Calculated properties

With HSE06+SOC, we obtain for Ag2CuAsSe4 (I-4) a largest principal hole effective mass of 0.50 m₀, a density-of-states mass md* for holes of 0.42 m₀ and a Nv at 300 K of 6.7e+18 cm^-3.